Task: estimate the PET-OMat-S (machine-learned potential) result for ordered PbS₀.₅Se₀.₅ (P4/mmm, #123).
Answer: energy relative to the Pmn21 structure 5.21 meV/atom